Computed values

formula	symmetry	system	theory	remark	calculated E_gap [eV]
Ga2AlTe3	C2/m	-	r2SCAN+rVV10	-	1.54
K5 Np1 O6	C2/m	-	HSE	-	3.35
Hf3In2C2	P-3m1	-	r²SCAN	-	0.00
Mn1 Ru1 Zn4	P4/mmm	-	HSE	doubtful: the cell isn't fully relaxed	0.00
Al5 In1 Sb6	C222	-	HSE	-	1.68
orthorhombic lanthanum orthotantalate	-	-	HSE	-	4.95
Rh2 Si1	Fm3̄m	-	HSE	-	0.00
Y3Pd4Si4	Immm	-	r²SCAN	-	0.00
Mo1 Ta2 W3	Cmm2	-	r²SCAN	-	0.00
Sc2AlN3	P-3m1	+1.6% biaxial strain in the (0001) plane	HSE	-	1.41
Ti2CuPb	P4/mmm	-	HSE	-	0.00
K3 Rb3 S2 Se3 Te1	R3	under uniaxial strain of -1.5% in the [11̄00] direction	DFT-LDA	-	0.58
Cu1 La8 Mn7 O24	Pm3̄m	-	HSE	-	0.00
MgMn3Se2Te2	P3m1	on the lattice of MgZn3Se2Te2	vdW-DF2	-	0.00
In4 P6 S18	P2₁/c	-	r2SCAN+rVV10	-	1.93
Nd3 Te4	I4̄3d	-	HSE	4f levels left out	0.00
Co1 Cu1 Pt1 S4	Imma	-	GW (G0W0 from r2SCAN)	-	0.97
C1 La1 N2 O2 Y1	P3m1	-	evGW0@PBEsol	-	5.56
Ni2 Pd1	P3̄m1	-	PBEsol+DMFT	-	0.00
MgPd3Ag2	Cmmm	-	r²SCAN	-	0.00
Ni1 S4 V2	Fd3̄m	-	HSE	-	0.72
MgZn2Se3	Cc	-	DD-RSH-CAM with spin-orbit coupling	-	3.38
Cd1 Mg1 O6 Sn4	Pm	+2% biaxial strain parallel to (001)	HSE06+D3(BJ)	-	0.96
HfWNbC3	P3m1	-	HSE	-	0.00
Cs2 La1 O12 U3	R3̄m	-	HSE	-	0.00
Al1 N2 Sc1	P4/nmm	P = 1.5 GPa	M08-HX	-	3.97
Pd5 S1 Zn1	P4/mmm	-	r²SCAN	-	0.00
Ca2 Ga3 Si1 Zn4	P4̄m2	-	r²SCAN	-	0.00
Mn2 O4 Ra1	P2₁/m	-	HSE	-	3.16
Nb6 W1	C2/m	-	GGA-PBEsol	-	0.00
SrTlO6I	P312	-	HSE	-	3.24
Pd3 Rb2 Se4	Fmmm	-	HSE	-	1.69